| formula | space group | method | result |
|---|---|---|---|
| Ti2MoAu | Fm-3m | GGA-PBEsol | volume of the conventional unit cell (Z = 4) 251.1 Å³; volume per atom 15.69 Å³ |
| Ga3 K1 Na1 | I4/mmm | r2SCAN meta-GGA | unit cell volume 508.4 Å³; number of atoms in the cell 20 |
| B1 Co3 Hf1 | Pm-3m | BEEF-vdW | cell volume V 57.53 Å³; number of formula units Z 1 |
| Hf1 Pt1 S1 Se3 | P3m1 | r2SCAN+D3(BJ) | cell volume (Z = 1) 137.3 Å³ |
| MnP-type PdSi | - | optB88-vdW | cell volume 123.3 Å³; number of atoms in the cell 8; volume per atom 15.41 Å³ |
| Ag1 Au1 Ca1 Mg1 | F-43m | r2SCAN meta-GGA | unit-cell volume 336.6 Å³; number of atoms in the cell 16 |
| P3 Tl1 Zn4 | R-3m | r2SCAN+rVV10 | cell volume (hexagonal axes) 472.3 Å³; number of formula units Z 3; volume per atom 19.68 Å³ |
| Mg5HgS4Te2 | P3m1 | HSE06 hybrid DFT | unit cell volume 318.5 Å³; number of formula units Z 1 |
| Al3 Mg9 Sr1 | C2/m | GGA-PBEsol | unit cell volume 582.9 Å³; number of formula units Z 2 |
| SiH5SBr | Cm | r2SCAN+rVV10 | unit cell volume 249.4 Å³; number of atoms in the cell 16 |
| Ba2 Ni2 O10 Sc4 Si2 Sr3 | I4/mmm | r2SCAN meta-GGA | cell volume 709.8 Å³; number of atoms in the cell 46 |
| YbPd3Pt2 | Cmmm | GGA-PBEsol | cell volume V (Z = 2) 207.5 Å³; volume per atom 17.29 Å³ |
| wurtzite GeC | - | PET-OMAD-S+D3(BJ) (machine-learned potential) | unit-cell volume 46.72 Å³; number of formula units Z 2 |
| B1 SrO | - | B3LYP | conventional cell volume 140.8 Å³; number of atoms in the cell 8; volume per atom 17.60 Å³ |
| BaAu5 | P6/mmm | GGA-PBEsol | unit-cell volume (6 atoms) 136.2 Å³; volume per atom 22.69 Å³ |
| Cu1 Hf1 Ti1 | P4/nmm | r2SCAN+D3(BJ)-ATM | unit cell volume (Z = 2) 99.82 Å³ |
| Ir1 S2 | Pnma | vdW-DF2 | unit cell volume (24 atoms) 451.4 Å³ |
| F1 O1 Tl1 | P4/nmm | r2SCAN meta-GGA | volume of the conventional unit cell 81.60 Å³; number of atoms in the cell 6 |
| Na1 O1 | Cmce | SevenNet-0 (machine-learned potential) | volume of the conventional unit cell (16 atoms) 219.6 Å³ |
| Sr2HfSnO6 | Fm-3m | MACE-MPA-0+D3(BJ) (machine-learned potential) | conventional cell volume (40 atoms) 548.3 Å³ |
| Co | Fm-3m | PET-OMat-S (machine-learned potential) | unit cell volume 43.47 Å³; number of atoms in the cell 4; volume per atom 10.87 Å³ |
| YC | Pna21 | r2SCAN+rVV10 | cell volume V 1379 Å³; number of formula units Z 40 |
| L12 PuPd3 | Pm-3m | MACE-MPA-0 (machine-learned potential) | unit cell volume 71.71 Å³; number of atoms in the cell 4 |
| Ga1 Zn1 Zr4 | P4/mcc | r2SCAN meta-GGA | cell volume V 242.7 Å³; number of formula units Z 2; volume per atom 20.22 Å³ |